{"compound": "strontium tin oxide (Sr2Sn3O8)", "space_group": "P63mc", "system": "300 K", "method": "r2SCAN", "third- to second-order force ratio F_3/F_2 in percent at classical thermal displacements": 16, "percentage of the inverse lifetime of heat-carrying phonons due to four-phonon collisions": 3, "percentage contribution of tunneling to thermal conductivity": 7}
{"compound": "Na2TiOS2", "space_group": "P21/c", "method": "HSE06", "electronic part of the relative permittivity (ε_el)": 3.75, "refractive index n": 1.94, "refractive index anisotropy (Δn)": 0.136, "electronic zero-frequency reflectivity R(0)": 0.102, "electronic polarisability [Å³ per formula unit]": 14.0}
{"compound": "Ca4AsSbO", "space_group": "I4mm", "system": "+0.8% biaxial strain in the (100) plane", "method": "MACE-MPA-0 (machine-learned potential)", "wavenumber of the lowest-lying optical phonon at the Brillouin zone centre (negative if imaginary) [cm^-1]": 75.83}
{"compound": "CaNiRu intermetallic", "space_group": "Imma", "method": "r2SCAN", "imaginary part of the interband dielectric function at 3 eV": 11, "imaginary part of the interband dielectric function at 5 eV": 6.3}
{"compound": "lithium tetraamidoaluminate (LiAl(NH2)4)", "space_group": "P21/c", "system": "silicon-on-aluminum substitution (SiAl), equilibrated with the crystal's decomposition phases", "method": "r²SCAN+rVV10 with HSE06 band edges", "remark": "further charges may be stable", "formation energy E_f of the defect with charge +1 for a Fermi level at the top of the valence band [eV]": -2.36, "formation energy E_f of the defect with charge -1 for a Fermi level at the top of the valence band [eV]": 7.53}
{"compound": "nickel rhodium arsenide (NiRh3As2)", "space_group": "Ibam", "method": "r2SCAN", "DOS(E_F) [per eV per atom]": 0.44}
{"compound": "alpha-quartz silica", "system": "gallium-on-silicon substitution complexed with a zirconium-on-silicon substitution (GaSi–ZrSi)", "method": "HSE06", "remark": "the host may rearrange around Ga_Si–Zr_Si(+1)", "binding energy E_b (> 0 is attractive) for Ga(Si)^+1 + Zr(Si)^0 → (Ga(Si)-Zr(Si))^+1 [eV]": 0.28}
{"compound": "cubic GaAs (110)/cubic AlAs (110) junction", "measured": "the interface of GaAs with AlAs: conduction band offset = 0.29 eV (AlAs's edge is the higher, 300 K)", "method": "r²SCAN+rVV10 with dielectric-dependent hybrid r²SCAN band edges", "remark": "this method missed its lab check", "conduction-band offset (GaAs minus AlAs) [eV]": -0.21}
{"compound": "soddyite (U2SiO8·2H2O)", "method": "r2SCAN", "stiffness matrix element C44 [GPa]": 29.0, "stiffness matrix element C55 [GPa]": 20.1, "stiffness matrix element C66 [GPa]": 43.4}
{"compound": "ScHfZr2N", "space_group": "P4/mmm", "method": "r2SCAN", "imaginary part of the interband dielectric function at 0.5 eV": 79, "imaginary part of the interband dielectric function at 0.75 eV": 43, "imaginary part of the interband dielectric function at 1 eV": 29, "imaginary part of the interband dielectric function at 1.25 eV": 22, "imaginary part of the interband dielectric function at 1.5 eV": 18, "imaginary part of the interband dielectric function at 2 eV": 14}
{"compound": "Na2NiH6", "space_group": "Fm-3m", "method": "r²SCAN shifted to the HSE06 gap", "direct absorption onset at α = 10 μm⁻¹ [eV]": 5.38, "optical absorption coefficient for vertical transitions at a wavelength of 589 nm [per μm]": 0.00, "theoretical maximum power conversion efficiency of a 0.5 μm thick solar cell from direct absorption [%]": 0.0}
{"compound": "orthorhombic BaCu2S2", "system": "neutral sulfur-site vacancy (VS) (site 1 of 2), simulation box of 40 atoms", "measured": "undoped BaCu2S2 (α, Pnma): band gap = 2.3 eV", "method": "HSE06", "theoretical largest gap near E_F [eV]": 2.162, "theoretical HOMO-LUMO energy gap ΔE_HL [eV]": 2.162}
{"compound": "Sr2EuCu2NbO8", "space_group": "I4/mcm", "method": "r²SCAN+U", "enthalpy of formation [eV per atom]": -2.6}
{"compound": "Ag2Cu2AsO6", "space_group": "C2/m", "method": "r2SCAN", "stiffness matrix element C11 [GPa]": 193, "stiffness matrix element C12 [GPa]": 87.3, "stiffness matrix element C13 [GPa]": 39.0, "stiffness matrix element C22 [GPa]": 234, "stiffness matrix element C23 [GPa]": 40.5, "stiffness matrix element C33 [GPa]": 236}
{"compound": "Mn3FeB16", "space_group": "P2/m", "method": "r2SCAN", "largest atomic magnetic moment [Bohr magnetons]": 0.89, "magnetic polarization J [T]": 0.01, "absolute value of the spin polarization at E_F [%]": 36, "energetic preference for ferromagnetism over the lowest-lying alternative ordering [meV per magnetic atom]": -15}
{"compound": "Cs3CdI5", "space_group": "Pnma", "method": "r²SCAN+rVV10 and r²SCAN", "strongest infrared line wavenumber [cm^-1]": 162, "integrated molar absorption coefficient of the strongest IR band [km/mol]": 67.4, "total infrared intensity [km/mol]": 376, "wavenumber of the highest-lying longitudinal polar phonon [cm^-1]": 170}
{"compound": "cesium rubidium vanadium fluoride (Cs2RbV3F12)", "space_group": "P-1", "method": "r²SCAN+U", "gravimetric heat capacity at constant volume (298 K) [kJ/(kg K)]": 0.523}
{"compound": "CeNiZn intermetallic", "space_group": "P-62m", "method": "r2SCAN", "magnetic polarization J [T]": 0.095, "electron spin polarisation at ε_F [%]": 20}
{"compound": "Pbca HfO2(011) on R-3c CaCO3(10-11)", "method": "r²SCAN+rVV10", "work of separation [J/m2]": 1.57, "smallest cross-interface atomic separation [angstrom]": 2.22, "interface dipole barrier [eV]": 0.41}
{"compound": "film of Cu3Au (111) on paratellurite-type TeO2 (100)", "method": "r²SCAN+rVV10 with HSE06 band edges", "Schottky barrier to the conduction band [eV]": 1.77}
{"compound": "LiFeSi2O6 pyroxene", "space_group": "P21/c", "method": "r²SCAN+U", "gravimetric heat capacity at constant volume (298 K) [kJ/(kg K)]": 0.763}
{"compound": "manganese titanium oxide (Mn3TiO8)", "space_group": "R-3m", "method": "r²SCAN+U+rVV10", "splitting between the top valence band and the next same-spin band [eV]": 0.06}
{"compound": "Ta2MoPd", "space_group": "P4/mmm", "method": "r2SCAN", "EFG V_zz (Ta) [×10²¹ V/m²]": 6.87, "Ta quadrupolar asymmetry parameter η_Q": 0.00, "size of the Ta NMR quadrupolar coupling C_Q [MHz]": 526, "frequency of the uppermost Ta NQR line [MHz]": 113, "EFG V_zz (Mo) [×10²¹ V/m²]": 5.66, "Mo quadrupolar asymmetry parameter η_Q": 0.00}
{"compound": "TaAuAl", "space_group": "P4/nmm", "method": "optB86b-vdW", "enthalpy of formation [eV per atom]": -0.3}